Task: estimate the vdW-DF-C09 result for Mg₂La₂Pd in I4/mmm.
Answer: atomic volume 26.3 Å^3/atom

Q: What does r²SCAN give for HfTi₂Zn₉ in R3̄m?
A: The plasma frequency ωp is 2.76 eV, the rms band velocity at the Fermi level is 3.50 ×10⁵ m/s, the figure of merit ρ0λ is 24.9 ×10⁻¹⁶ Ω m², the min. plasma freq. is 2.74 eV, the Drude plasma energy (maximum over directions) is 2.82 eV and the resistivity–mean free path product along the best axis is 24.4 ×10⁻¹⁶ Ω m².

Q: What does r2SCAN+U give for KNaMo₃O₁₀ in Pnma?
A: The calculated smallest valence-to-conduction band separation at the same k-point is 3.33 eV.

Q: What does r²SCAN give for SrZn2(AsO4)2 in P21/c?
A: The me* is 0.44 m₀.